formula, symmetry, method, remark, result
Pt₂PdTe₆, P3̄1m, rVV10, -, unit cell volume (Z = 1) 238.2 Å³; volume per atom 26.47 Å³
CsYZnSe₃, Cmcm, vdW-DF-cx, -, unit cell volume 701.0 Å³; number of formula units Z 4
AgCrS₂ (silver chromium disulfide), R3m, DFT-PBE, -, unit cell volume (hexagonal axes) 221.1 Å³; number of formula units Z 3
Ba₂Se₂S, P1̄, DFT-PBEsol, -, unit cell volume (5 atoms) 158.0 Å³
rutile titanium(IV) oxide, P4₂/mnm, PET-MAD-S 1.6 (machine-learned potential), -, unit cell volume 62.41 Å³; number of formula units Z 2
K2MnO4, Pnma, r2SCAN+U, -, unit cell volume (28 atoms) 457.5 Å³
ordered Zr₀.₅Ti₀.₅I₄, C2, PBE+D3(BJ), -, unit cell volume (20 atoms) 752.8 Å³
In2CoNi9, P4/mmm, MACE-MPA-0 (machine-learned potential), -, unit cell volume 148.1 Å³; number of formula units Z 1; volume per atom 12.34 Å³
RaSr₂Se₃, P3̄m1, DFT-PBEsol, doubtful: it relaxed to a cell whose proportions differ from the given one's by over 8%, unit cell volume (6 atoms) 194.8 Å³; volume per atom 32.46 Å³
Gd2YMn4Sn4, Immm, PET-OMat-S (machine-learned potential), not the ground state, unit cell volume 489.8 Å³; number of atoms in the cell 22; volume per atom 22.26 Å³
HfSiC₂, R3m, DFT-PBEsol, -, "unit cell volume (hexagonal axes, Z = 3) 155.6 Å³; volume per atom 12.96 Å³"
NaLiTa2S4, P-3m1, r2SCAN+D3(BJ)-ATM, -, unit cell volume 131.2 Å³; number of formula units Z 1